According to DFT-r2SCAN, Mg4Zn3 (space group P6/mmm) has a CIE L* of 94, an a* coordinate in CIELAB color space of -1, a CIELAB b* (+ yellow, − blue) of 1 and a CIELAB chroma C* of 2.
At the DFT-r2SCAN level, Sr2Pd4AgGa3 (space group P-4m2) shows a 4p-projected electron count per Ga site in the occupied bands of 2.3 and a Ga 4p-band center vs. E$_{F}$ (occupied states) of -2.67 eV.
According to r²SCAN+rVV10, TiAlN$_{2}$(001) [rock salt (100)] deposited on PtSi(100) has a work of separation of 2.66 J m⁻², a shortest interatomic distance across the interface of 1.88 Å and a Φ(TiAlN$_{2}$) − Φ(PtSi) of -3.43 eV.
At the r²SCAN+D3(BJ) level, C$_{2}$H$_{8}$FN$_{4}$O$_{4}$P (space group Cc, No. 9) shows a longest H bond length in the first coordination shell of 1.033 Å.
According to DFT-r2SCAN, AgCuF4 (space group P21/c) has a logarithmic volume derivative of the magnetic moment of -0.02 and a bulk modulus under hydrostatic loading of 39.1 GPa.
According to r²SCAN+rVV10, C42H18F8O4 (space group P-1) has a formation enthalpy of -0.3 eV/atom.
According to LAK, the cobalt vanadium silicide Co$_{2}$VSi$_{2}$ (space group I4/mmm, No. 139) (lattice fixed to that of Co$_{2}$ZrSi$_{2}$) has a magnetization M of 0.6 μB per atom.
At the r²SCAN+rVV10 level, Sn-119 Moessbauer spectrometry of uranium tin telluride USnTe (space group P4/nmm, No. 129) shows a δ(Sn) relative to CaSnO$_{3}$ or SnO$_{2}$ of 2.04 mm/s, a tin quadrupole splitting Δ of 2.52 mm/s, a V$_{zz}$ at the Sn nucleus of -30.4 ×10²¹ V/m² and a (V$_{xx}$ − V$_{yy}$)/V$_{zz}$ at the Sn site of 0.00.
At the HSE06+BSE level, Hf$_{2}$TiSiO$_{8}$ (space group I$\bar{4}$m2, No. 119) shows an exciton binding energy (lowest direct state) of 0.592 eV, a lowest bright exciton energy of 4.747 eV and a RI at 589 nm (incl. excitons) of 2.114.
According to DFT-r2SCAN, the Cr-Fe-Ir compound CrFeIr (space group P$\bar{6}$m2, No. 187) has a DOS at E$_{F}$ with SOC of 0.44 per eV per atom and a cohesion energy calculated with SO coupling of 4.93 eV/atom.
At the HSE06+SOC level, p-type conduction in Be$_{2}$Sn$_{2}$As$_{3}$P (space group C2, No. 5) shows a S (300 K, doping 1e+18 cm⁻³) of 364 μV/K, a S (300 K, doping 1e+19 cm⁻³) of 196 μV/K, a S (300 K, doping 1e+20 cm⁻³) of 95 μV/K and a S (300 K, doping 1e+21 cm⁻³) of 33 μV/K.
At the DFT-r2SCAN level, the Ni-Cu compound NiCu$_{3}$ (space group P4/mmm, No. 123) shows an unscreened free-carrier plasma energy ħω_p of 6.57 eV, a lowest bare plasma energy over all polarisations of 6.49 eV, a first (lowest) plasmon energy of 10.80 eV, a localized surface plasmon resonance quality factor −ε$_{1}$/ε$_{2}$ at 633 nm of 0.69, a solar absorptance α$_{s}$ (opaque) of 29 % and a T$_{vis}$ of a 10 nm film of 28 %.
At the dielectric-dependent PBE0 level, Al$_{0.9}$Si$_{0.1}$O$_{1.55}$ on top of GaN (remark: a learned potential made the glass) shows a calculated insulator band gap of 7.502 eV.
At the DFT-r2SCAN level, La$_{2}$MoSiO$_{8}$ (space group P2$_{1}$/c, No. 14) (at 300 kelvin) shows a 50% quantile of the κ$_{L}$-weighted phonon frequency distribution for a 100 nm grain size of 55 cm⁻¹ and a 90% quantile of the κ$_{L}$-weighted phonon frequency distribution for a 100 nm grain size of 295 cm⁻¹.
According to r²SCAN+SOC, electrons in La3NS3 (space group Pnma) has a S (600 K, doping 1e+18 cm⁻³) of -528 μV/K, a S (600 K, doping 1e+19 cm⁻³) of -332 μV/K, a S (600 K, doping 1e+20 cm⁻³) of -151 μV/K and a S (600 K, doping 1e+21 cm⁻³) of -29 μV/K.
According to DFT-r2SCAN, Li$_{2}$CaGeO$_{4}$ (space group I$\bar{4}$2m, No. 121) (at 600 kelvin) has a third-order force as a percentage of the second-order force for classical thermal displacements of 23, a Γ$_{4ph}$ as a percentage of Γ$_{total}$ for heat-carrying phonons of 23 and a tunnelling contribution as a percentage of thermal conductivity of 16.
According to DFT-r2SCAN, Ge$_{2}$B$_{2}$O$_{5}$ (space group P1, No. 1) (remark: signs depend on the cell's orientation) has a piezoelectric constant d31 of 1.6 pC/N, a piezoelectric constant d32 of -6.7 pC/N, a piezoelectric constant d33 of 1.3 pC/N, a piezoelectric constant d34 of 5.7 pC/N, a piezoelectric constant d35 of -5.6 pC/N and a piezoelectric constant d36 of -17.8 pC/N.
At the PET-OMAD-S (machine-learned potential) level, the hafnium aluminum silicide HfAlSi (space group Fdd2, No. 43) shows a lowest zone-center optical phonon frequency (negative if imaginary) of 80.50 cm⁻¹.
According to r²SCAN with HSE06 band edges, N on Te's site in skutterudite Co2Ge3Te3 (space group R-3) (site 18f at 0.05 0.6 0.6, in the growth that favours it most) (remark: further charges may be stable) has a defect formation energy with E$_{F}$ halfway between the VBM and CBM of 4.17 eV.
At the DFT-HSE06 level, Al$_{6}$P$_{2}$AsSb$_{3}$ (space group P3m1, No. 156) ((11$\bar{2}$0) plane strained biaxially by +3%, remaining dimensions unchanged) shows a calculated E$_{g}$^dir of 0.766 eV, a total energy per atom referenced to zero strain of 22.29 meV/atom and an average in-plane stress (σ$_{xx}$ + σ$_{yy}$)/2 (tensile > 0) of 4.406 GPa.
According to DFT-r2SCAN, Ca2Hf3O8 (space group C2/m) has an effective mass of holes in the a direction of 1.8 m₀, a m$_{h}$* (∥ b) of 2.8 m₀ and a m$_{h}$* (⊥ ab plane) of 6.0 m₀.
According to r²SCAN+rVV10 with HSE06 band edges, PdSe2 on PtSe2 has a conduction band offset E$_{c}$(PdSe$_{2}$) − E$_{c}$(PtSe$_{2}$) of 0.371 eV.
According to r²SCAN+U, KSrLaTi2ReO9 (space group P3m1) has an average volume per atom of 12 Å3/atom.
At the r²SCAN shifted to the HSE06 gap level, the magnesium aluminum nitride Mg$_{3}$Al$_{2}$N$_{4}$ (space group C2/c, No. 15) shows a direct optical absorption onset E$_{onset}$ at 1 μm⁻¹ of 4.16 eV, a calculated offset of the absorption onset above the band gap of 0.07 eV, a direct optical absorption onset E$_{onset}$ at 10 μm⁻¹ of 5.08 eV, a direct contribution to the absorption coefficient at 589 nm of 0.00 per μm and a η$_{max}$ of an ideal 0.5 μm thick solar cell (direct transitions only) of 0.0 %.
According to DFT-r2SCAN, the 121Sb Mössbauer spectrum of ZrCuGeSb (space group P4/nmm) has an isomer shift at Sb nuclei (InSb standard) of 1.88 mm/s, a signed quadrupole coupling constant (QCC) of Sb of -5.64 mm/s, a V$_{zz}$ at the Sb nucleus of 12.9 ×10²¹ V/m² and a (V$_{xx}$ − V$_{yy}$)/V$_{zz}$ at the Sb site of 0.00.
At the DFT-r2SCAN level, the Sr-Cu-Ag compound Sr$_{6}$CuAg$_{2}$ (space group C2/m, No. 12) shows a density of states at the Fermi level of 0.68 per eV per atom.
According to DFT-r2SCAN, the Ca-Cu-Ga compound Ca$_{2}$CuGa$_{6}$ (space group P$\bar{3}$m1, No. 164) has an imaginary part of the interband dielectric function at 0.5 eV of 96, an imaginary part of the interband dielectric function at 0.75 eV of 70, an imaginary part of the interband dielectric function at 1 eV of 56, an imaginary part of the interband dielectric function at 1.25 eV of 41, an imaginary part of the interband dielectric function at 1.5 eV of 31 and an imaginary part of the interband dielectric function at 2 eV of 18.
At the DFT-r2SCAN level, CuZn2Ga8 (space group P4/mmm) shows an unscreened free-carrier plasma energy ħω_p of 9.39 eV, a lowest bare plasma energy over all polarisations of 8.60 eV, a first (lowest) plasmon energy of 13.97 eV, a localized surface plasmon resonance quality factor −ε$_{1}$/ε$_{2}$ at 633 nm of 1.7, a solar absorptance α$_{s}$ (opaque) of 11 % and a T$_{vis}$ of a 10 nm film of 9 %.
According to r²SCAN+U, Sr3MnTi2O9 (space group P-3m1) has a magnetization M of 0.0 μB per atom.
At the DFT-PBEsol level, the titanium cobalt platinum silicide Ti$_{3}$CoPt$_{2}$Si$_{3}$ (space group P3m1, No. 156) (+2% biaxial strain parallel to (0001)) shows an average volume per atom of 16 Å3/atom.
At the DFT-r2SCAN level, BaPbF6 (space group R-3m) (remark: without LO-TO splitting) shows a maximum zone-center phonon frequency (no LO-TO splitting) of 531 cm⁻¹.
According to DFT-r2SCAN, the barium platinum boride BaPt$_{4}$B$_{4}$ (space group I4/m, No. 87) has a reflectance at 450 nm of 49 %, a reflectance at 550 nm of 51 %, a reflectance at 633 nm of 52 % and a reflectance at 650 nm of 54 %.